DFT results

formula  space group  method  result
Y3IrAu2In3  P-62m  r²SCAN  Drude plasma frequency 3.57 eV; rms electron group velocity at EF 4.33 ×10⁵ m/s; electrical resistivity times electron MFP 18.0 ×10⁻¹⁶ Ω m²; minimum plasma frequency 2.70 eV; highest plasma frequency ωp in any direction 4.87 eV; best-axis ρλ 9.50 ×10⁻¹⁶ Ω m²
Al9PdBa  P63/mmc  r²SCAN  Drude plasma frequency 4.10 eV; rms electron group velocity at EF 6.84 ×10⁵ m/s; electrical resistivity times electron MFP 20.8 ×10⁻¹⁶ Ω m²; minimum plasma frequency 3.69 eV; highest plasma frequency ωp in any direction 4.29 eV; best-axis ρλ 19.2 ×10⁻¹⁶ Ω m²
Zn13Ba  Fm-3c  r²SCAN  Drude plasma frequency 3.55 eV; rms electron group velocity at EF 6.82 ×10⁵ m/s; electrical resistivity times electron MFP 29.3 ×10⁻¹⁶ Ω m²
NbHf3C4  R-3m  r²SCAN  Drude plasma frequency 4.24 eV; rms electron group velocity at EF 6.00 ×10⁵ m/s; electrical resistivity times electron MFP 17.0 ×10⁻¹⁶ Ω m²; minimum plasma frequency 3.89 eV; highest plasma frequency ωp in any direction 4.40 eV; best-axis ρλ 15.8 ×10⁻¹⁶ Ω m²
In3Ru2NiSc3  P-62m  r²SCAN  Drude plasma frequency 3.42 eV; rms electron group velocity at EF 3.19 ×10⁵ m/s; electrical resistivity times electron MFP 15.4 ×10⁻¹⁶ Ω m²; minimum plasma frequency 2.93 eV; highest plasma frequency ωp in any direction 4.24 eV; best-axis ρλ 11.4 ×10⁻¹⁶ Ω m²
Cu2GdLiP2  P-3m1  r²SCAN  Drude plasma frequency 1.75 eV; rms electron group velocity at EF 6.08 ×10⁵ m/s; electrical resistivity times electron MFP 105 ×10⁻¹⁶ Ω m²; minimum plasma frequency 1.66 eV; highest plasma frequency ωp in any direction 1.91 eV; best-axis ρλ 92.1 ×10⁻¹⁶ Ω m²
Co25Al4  I-43m  r²SCAN  Drude plasma frequency 4.12 eV; rms electron group velocity at EF 2.67 ×10⁵ m/s; electrical resistivity times electron MFP 13.2 ×10⁻¹⁶ Ω m²; transport spin polarisation 85 %
Y8As3S4  C2/m  r²SCAN  Drude plasma frequency 2.82 eV; rms electron group velocity at EF 4.51 ×10⁵ m/s; electrical resistivity times electron MFP 31.3 ×10⁻¹⁶ Ω m²; minimum plasma frequency 2.77 eV; highest plasma frequency ωp in any direction 2.91 eV; best-axis ρλ 30.2 ×10⁻¹⁶ Ω m²
Ga8Ag  I4/mmm  r²SCAN  Drude plasma frequency 8.91 eV; rms electron group velocity at EF 12.7 ×10⁵ m/s; electrical resistivity times electron MFP 8.35 ×10⁻¹⁶ Ω m²; minimum plasma frequency 8.68 eV; highest plasma frequency ωp in any direction 9.35 eV; best-axis ρλ 7.67 ×10⁻¹⁶ Ω m²
GaFe6B2  Immm  r²SCAN  Drude plasma frequency 3.05 eV; rms electron group velocity at EF 2.83 ×10⁵ m/s; electrical resistivity times electron MFP 18.2 ×10⁻¹⁶ Ω m²; minimum plasma frequency 2.91 eV; highest plasma frequency ωp in any direction 3.22 eV; best-axis ρλ 16.5 ×10⁻¹⁶ Ω m²
Al12IrMg16  R3m  r²SCAN  Drude plasma frequency 3.25 eV; rms electron group velocity at EF 4.91 ×10⁵ m/s; electrical resistivity times electron MFP 25.1 ×10⁻¹⁶ Ω m²; minimum plasma frequency 3.10 eV; highest plasma frequency ωp in any direction 3.32 eV; best-axis ρλ 24.9 ×10⁻¹⁶ Ω m²
Ga2InTi6  P42/mnm  r²SCAN  Drude plasma frequency 1.68 eV; rms electron group velocity at EF 2.19 ×10⁵ m/s; electrical resistivity times electron MFP 39.8 ×10⁻¹⁶ Ω m²; minimum plasma frequency 1.23 eV; highest plasma frequency ωp in any direction 2.33 eV; best-axis ρλ 20.9 ×10⁻¹⁶ Ω m²
Hf4AlGeN2  P-6m2  r²SCAN  Drude plasma frequency 4.62 eV; rms electron group velocity at EF 6.18 ×10⁵ m/s; electrical resistivity times electron MFP 15.1 ×10⁻¹⁶ Ω m²; minimum plasma frequency 3.09 eV; highest plasma frequency ωp in any direction 5.22 eV; best-axis ρλ 12.7 ×10⁻¹⁶ Ω m²
Bi2PtZr3Hf3  P-62m  r²SCAN  Drude plasma frequency 3.25 eV; rms electron group velocity at EF 4.04 ×10⁵ m/s; electrical resistivity times electron MFP 19.2 ×10⁻¹⁶ Ω m²; minimum plasma frequency 1.52 eV; highest plasma frequency ωp in any direction 5.21 eV; best-axis ρλ 7.49 ×10⁻¹⁶ Ω m²
Cr2Te2BrCl  Pmm2  r2SCAN+rVV10  Drude plasma frequency 1.54 eV; rms electron group velocity at EF 3.20 ×10⁵ m/s; electrical resistivity times electron MFP 80.6 ×10⁻¹⁶ Ω m²; minimum plasma frequency 0.31 eV; highest plasma frequency ωp in any direction 2.02 eV; best-axis ρλ 37.3 ×10⁻¹⁶ Ω m²